Calculated properties

formula  symmetry  method  conventional cell volume (Z = 2) [Å³]  volume per atom [Å³]
Ca4Ni13C4  No. 65  r2SCAN  534.2  12.72